1. BiPO4 in I41/amd: r2SCAN+rVV10 unit cell volume (Z = 4) 310.6 Å³, volume per atom 12.94 Å³